Computed values

Q: What does r²SCAN give for the (112) surface of Dy2Ni2Sn (Immm)?
A: The r2SCAN molecular adsorption energy of N<sub>2</sub> is -1.03 eV.

Q: What does r²SCAN give for Sc5 Sn1(010) (No. 65)?
A: The r2SCAN molecular adsorption energy of N<sub>2</sub> is -4.44 eV.

Task: estimate the r²SCAN result for CaCu5-type SrPt<sub>5</sub>(10-10).
Answer: r2SCAN molecular adsorption energy of N<sub>2</sub> -1.27 eV